DFT results

Task: estimate the r²SCAN result for Ba3Bi2ZnO9 (P-3m1).
Answer: quadrupole coupling size (Zn) 1.17 MHz and highest NQR line (Zn) 0.350 MHz

Task: estimate the r²SCAN result for SrCa4Ni18 (R3m).
Answer: volume 15 Å³ per atom